DFT results

formula, symmetry, functional, absorption of a small sphere in water (400 to 700 nm) [μm²/μm³], absorption of a small sphere in water (700 to 1350 nm) [μm²/μm³]
Au₁₅Ca₂Sn₂, R3̄m, DFT (r2SCAN), 23, 3.9
CuRh₃, C2/m, DFT (r2SCAN), 8.3, 1.6